Simulation summary

When the point defect Na(Ca) in calcium indium phosphide (Ca₃In₂P₄) (space group Pnnm) is calculated with a hydrogen-like model (on r2SCAN's band mass) (remark: a hydrogen-like estimate), the acceptor ionization energy is 0.01 eV and the distance of the deepest charge transition level from the closer band edge is 0.01 eV.

When the point defect Fᵢ in Ag₂CdGeTe₃Se (space group Cm) is calculated with a hydrogen-like model (on r2SCAN+rVV10's band mass) (remark: a hydrogen-like estimate), the acceptor ionization energy is 0.04 eV and the distance of the deepest charge transition level from the closer band edge is 0.04 eV.

We ran r2SCAN+rVV10, against HSE06's band edges on the point defect Pb(Bi) in CaBi₂MgCdI₂Br₁₀ (space group C2) and found that its acceptor ionization energy is 1.14 eV, its distance of the deepest charge transition level from the closer band edge is 1.14 eV, its acceptor-related photoluminescence band maximum ħω_max is 1.80 eV and its classical capture barrier is 1.59 eV.

When the point defect Ni(Al) in ZnAlAsSe (space group R3m) is calculated with r2SCAN, against HSE06's band edges, the acceptor ionization energy is 1.01 eV and the distance of the deepest charge transition level from the closer band edge is 1.01 eV.

When the point defect Al(Si) in tetragonal SiS₂ is calculated with r2SCAN, against HSE06's band edges, the acceptor ionization energy is 0.93 eV and the distance of the deepest charge transition level from the closer band edge is 0.93 eV.

When Na on Be's site in BeZnSi2As4 (space group I-4) is calculated with a hydrogen-like model (on r2SCAN's band mass) (remark: a hydrogen-like estimate), the acceptor ionization energy is 0.05 eV and the distance of the deepest charge transition level from the closer band edge is 0.05 eV.